DFT results

formula	symmetry	case	method	remark	result	measured
Mg2VO3	Immm	-	r2SCAN+U	-	centroid of the Mg-projected phonon DOS 340 cm⁻¹; centroid of the V-projected phonon DOS 279 cm⁻¹; centroid of the O-projected phonon DOS 444 cm⁻¹	-
orthorhombic C₄H₄N₂NiO₁₀V₄	Cmcm	-	r2SCAN+rVV10	-	electron effective mass m* 4.50 mₑ	-
Ca (110) (Fm3̄m)/Al₂O₃ (100) (C2/m)	-	-	r2SCAN+rVV10 with HSE06 band edges	this method failed a lab check: a barrier's change between two metals on one substrate	n-type Schottky barrier 1.04 eV; p-type Schottky barrier 5.60 eV	-
CsSrNpCl6	P-31c	-	r2SCAN+U	-	net magnetization 0.44 μB/atom	-
monoclinic FeInGaF₆	C2	-	r2SCAN+U	-	electron effective mass for density of states calculations 0.33 mₑ; effective density of states for electrons at T = 300 K 4.8e+18 per cm³; ΔE to next CB (same spin) 2.12 eV; energy distance to the bottom of the conduction band of opposite spin 0.12 eV; m*_DOS,h 22 mₑ; effective density of states at the valence band edge at 300 K 2.6e+21 per cm³	-
Bi2Cd2Mn3In2Ga2Te8	Pmm2	-	r2SCAN+rVV10	-	cell volume per atom 33.6 Å^3/atom	-
orthorhombic SrCaZnAsP	Cmc2₁	-	r2SCAN + spin-orbit coupling	The undoped crystal's own electrons and holes change the coefficient by 10 μV/K or more up to 10¹⁸ per cm³ at 900 K, and the second set's often at heavier doping and lower temperature too. Those values hang on the gap, and on giving electrons and holes the same relaxation time. r2SCAN usually makes a gap too narrow. HSE06 gives these bands a gap of 1.39 eV	S_undoped(600 K) -209 μV K⁻¹; S_undoped(900 K) -159 μV K⁻¹	-
zinc-blende ZnS	F4̄3m	V_{S}-V_{S} associate	HSE06	-	trap level Et − Ev (4+/2+) 0.58 eV; trap depth Ec − Et (4+/2+) 2.79 eV; trap level Et − Ev (2+/0) 1.65 eV; trap depth Ec − Et (2+/0) 1.73 eV; trap level Et − Ev (0/2-) 2.88 eV; trap depth Ec − Et (0/2-) 0.50 eV	-
Ba2In7Sn	P-4m2	-	r2SCAN	-	E_f -0.49 eV per atom	-
cubic ordered In₀.₇₅Ga₀.₂₅Sb	P4̄3m	neutral point defect V_{Ga}, at the Ga-rich extreme	r2SCAN+rVV10	-	formation energy without structural relaxation 2.68 eV	-
cubic Cs₂LiNF₆	Fm3̄m	-	HSE06	-	unit cell dimension a 8.489 angstrom; mass density 4.351 g/cm³; average nearest-neighbour interatomic distance 2.124 angstrom; shortest N–neighbor distance in the first coordination shell 1.827 angstrom; first-shell N bond distance (max.) 1.827 angstrom	-
tetragonal CaCrMnC₂	I4̄m2	-	r2SCAN	-	bulk elastic modulus 106 GPa	-
trigonal Pt₂ZrS₃Se₃	P3m1	P = 2 GPa	optPBE-vdW	-	cell volume per atom 21.1 Å^3/atom	-
orthorhombic V₂CrSi₆	C222	-	r2SCAN	-	E_f -0.38 eV per atom	-
hexagonal WTiRh₆	P6̄m2	-	r2SCAN	-	density of states N(E) averaged over approximately EF ± 0.2 eV 0.666 states/eV per atom	-
γ-WO₃	-	point defect Ga_{W} (site 1 of 2), sublattice concentration 1/8	r2SCAN0	doubtful	computed widest DOS gap near the Fermi level EF 2.784 eV	WO3 (P21/c): band gap = 2.6 eV (n-type)
TiN (100) (Fm3̄m) grown on BN (0001) (P6₃/mmc)	-	-	r2SCAN+rVV10	this method failed a lab check: work of separation	work of separation 0.470 J/m2	-
YIrGe2	Immm	-	r2SCAN	-	elongation of the equilibrium morphology 1.24; particle flatness (Wulff model) 1.082; percentage of total facet area from the dominant form in the equilibrium morphology 32 %; Wulff-averaged surface energy 1.36 J/m2; energy of formation of a 5 nm nanocrystal -0.668 eV per atom; sphericity (Wulff construction) 0.94	-
Pb₂ZrTiO₆ (110) (I4mm) [perovskite (100)] on Te (101̄0) (P3₁21)	-	-	r2SCAN+rVV10 with HSE06 band edges	-	VBO (Pb₂ZrTiO₆ − Te) -1.30 eV	-
tetragonal SrPt₂ZnAl	I4̄m2	-	r2SCAN	metallic, and in good metals electrons carry most of the heat	electronic contribution to the thermal conductivity at 300 K (Wiedemann–Franz law) 65 W/m-K; Pugh's ratio B/G 3.55; longitudinal sound velocity 3.78 km s⁻¹; shear-wave speed cs 1.71 km s⁻¹; mean sound velocity vm 1.93 km s⁻¹; Debye characteristic temperature 213 K; minimum phonon thermal conductivity 0.55 W/m-K	-
monoclinic BaSb₂	P2₁/m	-	r2SCAN + spin-orbit coupling	The undoped crystal's own electrons and holes change the coefficient by 10 μV/K or more up to 10²⁰ per cm³ at 300 K, up to 10²⁰ at 600 K and up to 10²⁰ at 900 K, and the second set's often at heavier doping and lower temperature too. Those values, of which some even have their sign reversed, hang on the overlap, and on giving electrons and holes the same relaxation time. r2SCAN can close a real gap. HSE06 gives these bands no gap	σ3/τ (undoped, 300 K) 5.3 ×10¹⁸ per Ω m s; σ3/τ (undoped, 600 K) 5.5 ×10¹⁸ per Ω m s; σ3/τ (undoped, 900 K) 7.1 ×10¹⁸ per Ω m s	-
tetragonal RbKAu₄P₂	I4̄m2	-	r2SCAN+rVV10	-	nearest-neighbour bond length d(Au–P) 2.33 angstrom; nearest-neighbour bond length d(K–Au) 3.69 angstrom; nearest-neighbour bond length d(Rb–Au) 3.70 angstrom	-
wurtzite GaN	-	migration of the Sc_{Ga}–V_{Ga} pair, q=-3	HSE06	this method missed its lab check	migration energy barrier Em within the (0 0 1) plane 2.31 eV	-
trigonal KIrS₂	P3̄m1	-	PBEsol	-	static relative permittivity 10.6	-
tetragonal CaAg₂Se₄	I4₁/a	P = 1 GPa	r2SCAN	-	reflectance R at λ = 589 nm 51.04 %; real part of the complex refractive index at 589 nm 2.032; extinction coefficient at 589 nm 2.722; real part of the complex refractive index at 193 nm 1.978; extinction coefficient at 193 nm 1.700	-
In2Ga2NAs3	P3m1	-	PBEsol	-	E_f 0.04 eV per atom	-
monoclinic Sr₂Ni₂As₂N (010) surface	C2/m	5.9 Å thick film	HSEsol	-	computed band-gap energy 0.00 eV	-
orthorhombic RhSbSe	Pca2₁	-	r2SCAN	-	Vzz at the Rh nucleus -4.02 ×10²¹ V/m²; asymmetry parameter of the electric field gradient at Rh 0.06; Vzz at the Sb nucleus 34.9 ×10²¹ V/m²; asymmetry parameter of the electric field gradient at Sb 0.04; Sb NQCC (absolute value) 458 MHz; highest-frequency Sb NQR line 137 MHz	-
monoclinic LiO	C2/m	under uniaxial strain of -1.2% in the [010] direction	HSE06+BSE	-	exciton binding energy (lowest direct state) 2.795 eV; lowest optically allowed excitonic transition energy 4.232 eV	-
tetragonal Sr₂TiVN₄	P4mm	double counting: fixed, bands: pbesol, kelvin: 600	PBEsol+DMFT at 600 K with a fixed double counting, paramagnetic	-	DMFT-calculated electronic gap of the paramagnet 0.0 eV; m*/m_band (DMFT) 3.70; DMFT Sommerfeld coefficient per mole of formula units 29.5 mJ/(mol K²); largest long-lived local moment along one axis in paramagnetic DMFT 0.82 μB; largest equal-time local moment along one axis in DMFT 1.70 μB	-
monoclinic GeV₂O₇	C2/c	-	r2SCAN+U	-	cell volume per atom 9.8 Å^3/atom	-
orthorhombic Na₃CuTe₂	Pnma	-	r2SCAN+rVV10	-	net magnetization 0.00 μB/atom	-